Simulation summary

Compound; Space group; Functional; Remark; Result
Na3CaMg3AlF14; R-3m; DFT (r2SCAN); -; "band-gap shift per unit pressure 62.2 meV/GPa; calculated volumetric deformation potential of the energy gap -4.89 eV; calculated volume deformation potential of the minimum direct band gap -4.89 eV; bulk modulus B 78.6 GPa"
yttrium fluoride; P63/mmc; DFT (r2SCAN); -; "band-gap shift per unit pressure 33.4 meV/GPa; calculated volumetric deformation potential of the energy gap -4.77 eV; calculated volume deformation potential of the minimum direct band gap -5.53 eV; bulk modulus B 143 GPa"
C2H9Cl2NNiO4; P21; r2SCAN+U+rVV10; -; "band-gap shift per unit pressure 7.8 meV/GPa; calculated volumetric deformation potential of the energy gap -0.24 eV; calculated volume deformation potential of the minimum direct band gap -1.42 eV; log-log slope of magnetic moment versus volume -0.02; bulk modulus B 30.6 GPa"
(C2H10N2)(C4H2O4); P-1; r2SCAN+rVV10; -; "band-gap shift per unit pressure -7.4 meV/GPa; calculated volumetric deformation potential of the energy gap 0.18 eV; calculated volume deformation potential of the minimum direct band gap 0.44 eV; bulk modulus B 24.2 GPa"
vanadium tetrafluoride; Cmmm; r2SCAN+U+rVV10; -; "band-gap shift per unit pressure -53.3 meV/GPa; calculated volumetric deformation potential of the energy gap 1.02 eV; calculated volume deformation potential of the minimum direct band gap 0.36 eV; log-log slope of magnetic moment versus volume 0.04; bulk modulus B 19.1 GPa"
beta-BaMo2TeO9; -; DFT (r2SCAN); -; "band-gap shift per unit pressure -33.6 meV/GPa; calculated volumetric deformation potential of the energy gap 1.87 eV; calculated volume deformation potential of the minimum direct band gap 1.53 eV; bulk modulus B 55.5 GPa"
ordered Ga0.75Al0.25P; I-42m; DFT (r2SCAN); -; "band-gap shift per unit pressure -19.1 meV/GPa; calculated volumetric deformation potential of the energy gap 1.70 eV; calculated volume deformation potential of the minimum direct band gap 1.89 eV; bulk modulus B 88.7 GPa"
Sr8ON4; F-43m; r2SCAN+rVV10; -; "band-gap shift per unit pressure -22.8 meV/GPa; calculated volumetric deformation potential of the energy gap 1.06 eV; calculated volume deformation potential of the minimum direct band gap -0.08 eV; bulk modulus B 46.5 GPa"
Ba(N3)Cl; P21/m; DFT (r2SCAN); -; "band-gap shift per unit pressure -14.9 meV/GPa; calculated volumetric deformation potential of the energy gap 0.56 eV; calculated volume deformation potential of the minimum direct band gap -0.02 eV; bulk modulus B 37.5 GPa"
YCd4O(BO3)3; Cm; DFT (r2SCAN); -; "band-gap shift per unit pressure 32.1 meV/GPa; calculated volumetric deformation potential of the energy gap -4.06 eV; calculated volume deformation potential of the minimum direct band gap -4.81 eV; bulk modulus B 127 GPa"
strontium copper sulfide SrCu2S2; Pnma; DFT (r2SCAN); -; "band-gap shift per unit pressure 39.0 meV/GPa; calculated volumetric deformation potential of the energy gap -3.09 eV; calculated volume deformation potential of the minimum direct band gap -3.09 eV; bulk modulus B 79.2 GPa"
Rb3LaAs2O6; P-3m1; DFT (r2SCAN); -; "band-gap shift per unit pressure 11.9 meV/GPa; calculated volumetric deformation potential of the energy gap -0.43 eV; bulk modulus B 36.3 GPa"
BaAgAuSnSe4; C2; r2SCAN+rVV10; -; "band-gap shift per unit pressure -128 meV/GPa; calculated volumetric deformation potential of the energy gap 4.11 eV; calculated volume deformation potential of the minimum direct band gap 4.13 eV; bulk modulus B 32.1 GPa"
K2LaP2S7; P21/c; r2SCAN+rVV10; -; "band-gap shift per unit pressure -49.1 meV/GPa; calculated volumetric deformation potential of the energy gap 1.08 eV; calculated volume deformation potential of the minimum direct band gap 1.09 eV; bulk modulus B 22.0 GPa"
(H3O)(HF)F; P21/c; r2SCAN+rVV10; -; "band-gap shift per unit pressure 124 meV/GPa; calculated volumetric deformation potential of the energy gap -2.08 eV; calculated volume deformation potential of the minimum direct band gap -1.76 eV; bulk modulus B 16.8 GPa"
aluminum chromium fluoride AlCrF6; R-3; r2SCAN+U; -; "band-gap shift per unit pressure 59.4 meV/GPa; calculated volumetric deformation potential of the energy gap -2.21 eV; calculated volume deformation potential of the minimum direct band gap -2.21 eV; log-log slope of magnetic moment versus volume -0.01; bulk modulus B 37.2 GPa"
C6H17GeN3S3; P-1; r2SCAN+rVV10; -; "band-gap shift per unit pressure -49.7 meV/GPa; calculated volumetric deformation potential of the energy gap 0.70 eV; calculated volume deformation potential of the minimum direct band gap 1.09 eV; bulk modulus B 14.1 GPa"
Cs2PtI6; Fm-3m; r2SCAN+rVV10; -; "band-gap shift per unit pressure -180 meV/GPa; calculated volumetric deformation potential of the energy gap 2.62 eV; calculated volume deformation potential of the minimum direct band gap 2.52 eV; bulk modulus B 14.5 GPa"
TlSmP2Se6; P21; r2SCAN+rVV10; 4f levels left out; "band-gap shift per unit pressure -92.1 meV/GPa; calculated volumetric deformation potential of the energy gap 2.65 eV; calculated volume deformation potential of the minimum direct band gap 2.14 eV; bulk modulus B 28.8 GPa"
calcium metatantalate; P42/mnm; DFT (r2SCAN); -; "band-gap shift per unit pressure 23.5 meV/GPa; calculated volumetric deformation potential of the energy gap -4.46 eV; calculated volume deformation potential of the minimum direct band gap -4.46 eV; bulk modulus B 189 GPa"
rubidium holmium copper sulfide RbHo2Cu3S5; Cmcm; DFT (r2SCAN); 4f levels left out; "band-gap shift per unit pressure -34.7 meV/GPa; calculated volumetric deformation potential of the energy gap 2.09 eV; calculated volume deformation potential of the minimum direct band gap 0.04 eV; bulk modulus B 60.3 GPa"
AlSbO3; R-3; r2SCAN+rVV10; -; "band-gap shift per unit pressure -139 meV/GPa; calculated volumetric deformation potential of the energy gap 3.40 eV; calculated volume deformation potential of the minimum direct band gap 2.77 eV; bulk modulus B 24.4 GPa"
C10H16O4S2; P-1; r2SCAN+rVV10; -; "band-gap shift per unit pressure -85.6 meV/GPa; calculated volumetric deformation potential of the energy gap 1.30 eV; calculated volume deformation potential of the minimum direct band gap 0.55 eV; bulk modulus B 15.2 GPa"
Zr-Co-Rh-Bi compound Zr2CoRhBi2; Pm; DFT (r2SCAN); -; "band-gap shift per unit pressure 3.7 meV/GPa; calculated volumetric deformation potential of the energy gap -0.49 eV; calculated volume deformation potential of the minimum direct band gap -0.62 eV; bulk modulus B 132 GPa"